Simulation summary

glassy Zr0.6Ta0.4Ox by r2SCAN+rVV10 (remark: a learned potential made the glass) -> material density 6.682 g/cm³, elastic modulus (E) 123.848 GPa, average cation coordination number 6.331, average distance between bonded atoms 2.085 Å, formation energy relative to the pure elements -3.393 eV/atom
CoPtS4 (P2/m, monoclinic) by r2SCAN+rVV10 -> bulk modulus B_0 74 GPa
Y2IrPtC (P4/mmm) by r2SCAN meta-GGA -> DOS at the Fermi level (SOC included) 0.38 per eV per atom, E_coh (SOC) 6.30 eV/atom
Ni4AgAl3 (P4/mmm, tetragonal) by PET-OMat-S (machine-learned potential) -> single-crystal elastic constant C44 98.95 GPa, isotropic Poisson ratio (VRH) 0.349, polycrystalline longitudinal sound velocity 5.640 km s⁻¹, aggregate shear-wave velocity V_S 2.716 km s⁻¹, Debye temperature from elastic wave velocities 391.2 K
Mg5AgIn8 (I-4, tetragonal) by r2SCAN meta-GGA -> Ag-4d N(E_F) per eV per Ag atom 0.040, In-5s N(E_F) per eV per In atom 0.13, In-5p N(E_F) per eV per In atom 0.35
C4N2H12Br (P21/c) by r2SCAN meta-GGA -> calculated energy band gap 5.30 eV
CePd6Bi (P4/mmm, tetragonal) by r2SCAN meta-GGA -> intraband plasma frequency 3.04 eV, Fermi velocity v_F (rms) 3.66 ×10⁵ m/s, resistivity–mean free path product (ρλ) 21.2 ×10⁻¹⁶ Ω m², lowest free-carrier plasma energy 1.91 eV, maximum plasma energy ħω_p 3.47 eV, best-axis ρλ 16.7 ×10⁻¹⁶ Ω m²
TaNb2B6(10-13) slab (P6/mmm, hexagonal), top layer 3 B, then TaNb2 by r2SCAN meta-GGA -> azimuthally averaged tensile surface stress 4.9 N/m
La3Mg2Ag3 (P63/mcm, hexagonal) by r2SCAN meta-GGA -> unscreened intraband plasma energy 2.47 eV, lowest principal unscreened plasma frequency 2.13 eV, first (lowest) plasmon energy 10.06 eV, plasmonic quality factor −ε_1/ε_2 at 633 nm 0.68, α_s (opaque sample) 37 %, T_vis of a 10 nm film 34 %
Ba4NiO6 (R-3c, rhombohedral), T/K = 600 by r2SCAN+U -> median mean free path of heat-carrying phonons 12 nm, median velocity of the phonons responsible for heat conduction 2.2 km s⁻¹, median relaxation time τ of the heat carriers 5.2 ps
Ba2Ag3BiSb4 (P-4m2, tetragonal) by r2SCAN+rVV10 -> closest Ag–Sb contact distance 2.75 Å, closest Bi–Sb contact distance 3.01 Å, closest Ba–Sb contact distance 3.65 Å
Sr6MgIn5 (Immm, orthorhombic) by r2SCAN meta-GGA -> EFG tensor eigenvalue V_zz for Mg 0.17 ×10²¹ V/m², Mg-site field-gradient asymmetry parameter 0.32, Mg quadrupolar coupling constant C_Q (absolute value) 0.823 MHz, highest Mg NQR frequency 0.242 MHz